RbKNa2Li12Si4O16 (No. 87) / r2SCAN / mean Bader charge on rubidium atoms 0.85 e / mean Bader charge on potassium atoms 0.82 e / mean Bader charge on sodium atoms 0.87 e / mean Bader charge on lithium atoms 0.89 e / mean Bader charge on silicon atoms 3.29 e / mean Bader charge on oxygen atoms -1.70 e
Ti-V-Mn compound Ti5VMn6 (No. 71) / r2SCAN / mean Bader charge on titanium atoms 1.10 e / mean Bader charge on vanadium atoms 0.56 e / mean Bader charge on manganese atoms -1.01 e
ordered YTe0.75Se0.25 (No. 166) / r2SCAN+rVV10 / mean Bader charge on yttrium atoms 1.63 e / mean Bader charge on tellurium atoms -1.58 e / mean Bader charge on selenium atoms -1.79 e
Sc-V-Al compound Sc2VAl3 (No. 166) / r2SCAN / mean Bader charge on scandium atoms 1.42 e / mean Bader charge on vanadium atoms -0.20 e / mean Bader charge on aluminum atoms -0.88 e
Li2BeB2O5 (No. 15) / r2SCAN / mean Bader charge on lithium atoms 0.91 e / mean Bader charge on beryllium atoms 1.76 e / mean Bader charge on boron atoms 2.42 e / mean Bader charge on oxygen atoms -1.68 e
K4SnSiSe6 (No. 1) / r2SCAN+rVV10 / mean Bader charge on potassium atoms 0.82 e / mean Bader charge on tin atoms 1.25 e / mean Bader charge on silicon atoms 2.19 e / mean Bader charge on selenium atoms -1.12 e
Sc6Te3SeS2 (No. 12) / r2SCAN / mean Bader charge on scandium atoms 1.54 e / mean Bader charge on tellurium atoms -1.33 e / mean Bader charge on selenium atoms -1.57 e / mean Bader charge on sulfur atoms -1.85 e
ordered Mg0.5Zn0.5Br2 (No. 12) / r2SCAN+rVV10 / mean Bader charge on magnesium atoms 1.71 e / mean Bader charge on zinc atoms 1.09 e / mean Bader charge on bromine atoms -0.70 e
AgZr2Se4 (silver zirconium selenide) (No. 227) / r2SCAN+rVV10 / mean Bader charge on silver atoms 0.37 e / mean Bader charge on zirconium atoms 1.95 e / mean Bader charge on selenium atoms -1.07 e
Ba2MnMoO6 (barium manganese molybdenum oxide) (No. 166) / r2SCAN+U / mean Bader charge on barium atoms 1.62 e / mean Bader charge on manganese atoms 1.54 e / mean Bader charge on molybdenum atoms 2.86 e / mean Bader charge on oxygen atoms -1.27 e
Fe3Co (I4/mmm) / r2SCAN / mean Bader charge on iron atoms 0.09 e / mean Bader charge on cobalt atoms -0.26 e
YTa3O9 (yttrium tantalum oxide) (No. 11) / r2SCAN / mean Bader charge on yttrium atoms 2.31 e / mean Bader charge on tantalum atoms 3.04 e / mean Bader charge on oxygen atoms -1.27 e